Within PET-OMAD-S (machine-learned potential), tetragonal Al2MgTe4 [I422] is found to have a unit cell volume (Z = 2) of 400.0 Å³.

Within optB88-vdW, Th7Rh3 [P63mc] is found to have a unit-cell volume of 550.6 Å³, a number of atoms in the cell of 20 and a volume per atom of 27.53 Å³.